Computed values

Crystal; Space group; Theory; Result
Mg14SiBi; P-6m2; DFT-r2SCAN; "average net Bader charge per Mg atom 0.97 e; average net Bader charge per Si atom -3.09 e; average net Bader charge per Bi atom -2.62 e"
Sc4BiAsSe2; P2/m; DFT-r2SCAN; "average net Bader charge per Sc atom 1.60 e; average net Bader charge per Bi atom -1.52 e; average net Bader charge per As atom -1.86 e; average net Bader charge per Se atom -1.52 e"